Simulation summary

| compound | space group | method | result |
|---|---|---|---|
| AgPd5Ca6 | Cmmm, No. 65 | r2SCAN meta-GGA | average Bader volume of Ca 13.7 Å^3; average Bader volume of Pd 30.5 Å^3; average Bader volume of Ag 29.5 Å^3 |
| SnAg6Sb | Pmm2, No. 25 | r2SCAN meta-GGA | average Bader volume of Ag 18.1 Å^3; average Bader volume of Sn 21.1 Å^3; average Bader volume of Sb 23.3 Å^3 |